Calculated properties

With r2SCAN, we obtain for Y2NiIr2 (space group C2/c) a colour CIELAB (L*) of 78, a colour CIELAB (a*) of -1, a colour CIELAB (b*) of 3 and a colour CIELAB (C*) of 4.